Simulation summary

## K₂ZnTe₂ (space group P4̄m2)
G0W0@r2SCAN results
computed excess of the least direct gap over the band gap by G0W0, before the exciton: 0.00 eV

## ordered Mg₀.₂₅Cd₀.₇₅S (space group P4̄3m)
G0W0@r2SCAN results
computed excess of the least direct gap over the band gap by G0W0, before the exciton: 0.00 eV